| formula | space group | method | cell volume [Å³] | number of formula units Z |
|---|---|---|---|---|
| NaCl-type yttrium antimonide | - | revPBE | 243.8 | 4 |
| B2 ScRu | Pm-3m | revTPSS | 32.10 | 1 |